Calculated properties

As2O8SrZr (C2/m) was studied in PBE0+SOC, where its cell volume equals 365.5 Å³ and its number of formula units Z equals 2.
CaGa3 (Pm-3m) was studied in HSEsol, where its cell volume equals 76.97 Å³ and its number of atoms in the cell equals 4.
Cu3Pt2 (C2/m) was studied in HSE06 hybrid DFT, where its cell volume (10 atoms) equals 133.9 Å³ and its volume per atom equals 13.39 Å³.
InLuNi2 (Fm-3m) was studied in r2SCAN meta-GGA, where its cell volume (16 atoms) equals 257.1 Å³ and its volume per atom equals 16.07 Å³.
In3NSb2 (P3m1) was studied in DFT (PBE), where its cell volume equals 178.1 Å³, its number of formula units Z equals 1 and its volume per atom equals 29.68 Å³.
Pb2Sn4ZnCdTe8 (Fmmm) was studied in SOGGA, where its cell volume equals 1887 Å³ and its number of formula units Z equals 4.
GeHfN2O (I4mm) was studied in WC, where its cell volume equals 156.0 Å³, its number of atoms in the cell equals 10 and its volume per atom equals 15.60 Å³.
Within r2SCAN+rVV10, NiPtAl4 (P4/mmm) is found to have a cell volume (Z = 1) of 95.76 Å³ and a volume per atom of 15.96 Å³.